DFT results

formula; symmetry; theory; result
monoclinic Al2S3; Cm, no. 8; r2SCAN meta-GGA; "cell volume V 218.2 Å³; number of atoms in the cell 10"
Al3ScO6; R-3; MACE-MPA-0 (machine-learned potential); "cell volume V (hexagonal axes) 594.8 Å³; number of atoms in the cell 60; volume per atom 9.912 Å³"
orthorhombic Sc5AlN6; Cmmm, no. 65; r2SCAN meta-GGA; cell volume V (Z = 2) 262.6 Å³
rhombohedral SrCa2Pd7B2; R-3m, no. 166; r2SCAN meta-GGA; "cell volume V (hexagonal axes) 608.8 Å³; number of formula units Z 3; volume per atom 16.91 Å³"
tetragonal V2Pt3; I4/mmm, no. 139; GGA-PBEsol; "cell volume V 139.9 Å³; number of atoms in the cell 10"
monoclinic NbPt2Se4Te2; Cm, no. 8; rev-vdW-DF2; cell volume V (18 atoms) 418.2 Å³
cubic MgMn; Pm-3m, no. 221; DFT-LDA; cell volume V (Z = 1) 30.59 Å³
orthorhombic PbO; Pmn2_1, no. 31; optB88-vdW; "cell volume V 82.75 Å³; number of atoms in the cell 4; volume per atom 20.69 Å³"